Simulation summary

Calculations on B₂NP (P4̄m2, No. 115) with DFT (LDA) yield a harmonic mean of the directional hole effective masses of 0.316 m₀.

Calculations on fluorite-type strontium chloride (+2% biaxial strain in the (001) plane, other dimensions held) with DFT-PBE yield a harmonic mean of the directional hole effective masses of 1.130 m₀, an energy relative to the unstrained structure of 5.795 meV per atom and an average in-plane normal stress (+ tensile, − compressive) of 1.526 GPa.

With DFT-PBE, we obtain for vacancy-ordered double perovskite cesium platinum iodide (remark: doubtful) a harmonic mean of the directional hole effective masses of 1.014 m₀.

With DFT-r2SCAN, we obtain for antifluorite Na2Se (Fm-3m) (remark: doubtful) a harmonic mean of the directional hole effective masses of 0.886 m₀.

Calculations on CdZnS2 (P-4m2) (at 1 GPa) with DFT (LDA) yield a harmonic mean of the directional hole effective masses of 0.299 m₀.

With revTPSS, we obtain for In₃Ga₃Se₄Te₂ (Cm, No. 8) a harmonic mean of the directional hole effective masses of 0.166 m₀.

With DFT-PBE, we obtain for GaAlN2 (R3m) a harmonic mean of the directional hole effective masses of 0.506 m₀.

Calculations on AlGe₂TaO₆ (Fm3̄m, No. 225) (at 5 GPa) with DFT-PBE yield a harmonic mean of the directional hole effective masses of 0.412 m₀.